Computed values

crystal  symmetry  functional  remark  result
gallium monoarsenide  -  MS-B86bl  -  unit cell volume 188.0 Å³; number of atoms in the cell 8
monoclinic BeBr$_{6}$Mg$_{2}$  C2/c, no. 15  r²SCAN+rVV10  -  unit cell volume (36 atoms) 1062 Å³
CsVP2  Fd-3m  DFT-r2SCAN  -  unit cell volume 1036 Å³; number of atoms in the cell 32
monoclinic AgCu  P2$_{1}$/m, no. 11  MACE-MPA-0 (machine-learned potential)  doubtful  unit cell volume (Z = 2) 60.34 Å³; volume per atom 15.09 Å³
tetragonal GaGeMn$_{2}$  I4mm, no. 107  MACE-MPA-0 (machine-learned potential)  -  unit cell volume (Z = 2) 109.5 Å³
Mg2Zr5ScRu4  I4/mmm  DFT-r2SCAN  -  unit cell volume (Z = 2) 447.0 Å³
hexagonal Swarts reagent  P6$_{3}$, no. 173  r²SCAN+D3  -  unit cell volume 136.5 Å³; number of formula units Z 2
tetragonal AgAl$_{3}$NiPt  P4mm, no. 99  DFT-HSE06  -  unit cell volume (6 atoms) 84.96 Å³
Ga4ScAl3P8  Fmm2  DFT-PBEsol  -  unit cell volume 1337 Å³; number of formula units Z 4
tetragonal CuGaN$_{2}$Rb  P$\bar{4}$m2, no. 115  PET-OMat-S (machine-learned potential)  -  unit cell volume (5 atoms) 89.25 Å³; volume per atom 17.85 Å³
monoclinic caesium ozonide  C2/m, no. 12  DFT-r2SCAN  -  unit cell volume 328.2 Å³; number of formula units Z 4
A-type dieuropium trioxide  -  MACE-MPA-0 (machine-learned potential)  -  unit cell volume 75.24 Å³; number of atoms in the cell 5